First-principles data

| Compound | Symmetry | Functional | Result |
|---|---|---|---|
| NaAgYInI6 | R3 | PET-MAD-S 1.6 (machine-learned potential) | unit cell volume (hexagonal axes) 1182 Å³; number of formula units Z 3 |
| Nb₂AlMo | Fm3̄m, No. 225 | LDA | cell volume V 257.5 Å³; number of formula units Z 4 |